Within r2SCAN+rVV10, Ni₅GeS₂ (#139) is found to have a conventional cell volume of 213.5 Å³, a number of atoms in the cell of 16 and a volume per atom of 13.34 Å³. Within r2SCAN, TiAg₂C (#139) is found to have a conventional cell volume of 338.4 Å³ and a number of formula units Z of 6. Al₄GaP₃Se₃ (#25) was studied in MACE-MPA-0 (machine-learned potential), where its conventional cell volume equals 252.1 Å³, its number of atoms in the cell equals 11 and its volume per atom equals 22.91 Å³. Within HSE06, T-yttrium orthoniobate is found to have a conventional cell volume of 295.0 Å³ and a number of formula units Z of 4. Sr₂Os₄GeP₃ (#38) was studied in vdW-DF3-opt2, where its conventional cell volume equals 360.7 Å³ and its number of atoms in the cell equals 20. Within r2SCAN, Ba5Cu42P10 (Pmm2) is found to have a conventional cell volume (57 atoms) of 846.4 Å³. Within r2SCAN, VMn₇C (#123) is found to have a conventional cell volume of 118.6 Å³ and a number of formula units Z of 1. Within MACE-MPA-0 (machine-learned potential), PbCdTe2 (R-3m) is found to have a conventional cell volume (hexagonal axes, Z = 3) of 382.5 Å³. SrCaTbBiO₆ (#2) was studied in r2SCAN+rVV10, where its conventional cell volume equals 286.4 Å³ and its number of atoms in the cell equals 20. CrNi2S4 (Fd-3m) was studied in PBEsol, where its conventional cell volume equals 820.5 Å³ and its number of formula units Z equals 8. MgNiO₂ (#164) was studied in PBE, where its conventional cell volume equals 112.4 Å³ and its number of formula units Z equals 3. Within HSE06+D3, InSbSe₃ (#62) is found to have a conventional cell volume of 510.8 Å³ and a number of atoms in the cell of 20.